According to r²SCAN with HSE06 band edges, substitutional La on the Y site (La$_\text{Y}$) in Y$_{2}$(CO$_{3}$)$_{3}$ (I2$_{1}$3) has a N$_{unpaired}$ (q = 0) of 0.00, a N$_{unpaired}$ (q = -2) of 0.00 and a N$_{unpaired}$ (q = -3) of 1.
At the PET-OMat-S+D3(BJ) (machine-learned potential) level, In$_{2}$PAs (R$\bar{3}$m) shows an elastic constant C$_{44}$ of 23.40 GPa, a Poisson's ratio from the Hill-averaged bulk and shear moduli of 0.289, a H$_{V}$ (empirical estimate) of 3.947 GPa, a v$_{L}$ (polycrystal) of 4.158 km s⁻¹, a transverse sound velocity v$_{t}$ of the polycrystalline aggregate of 2.266 km s⁻¹ and an elastic Debye temperature θ$_{D}$ of 249.7 K.